Computed values

According to r2SCAN, TiScSi (space group P-62m) has an unscreened Drude plasma energy of 1.96 eV, an energy of the lowest plasmon mode of 16.46 eV, a solar absorptance of an opaque sample of 48 %, a VLT (10 nm film) of 27 %, a width of the energy range where the principal components of Re ε differ in sign of 0.00 eV and a mean ε2 over 800–2500 nm (interband only, no Drude term) of 31.

According to r2SCAN, InKSb$_{4}$ (space group Fdd2) has a calculated band gap of 0.35 eV.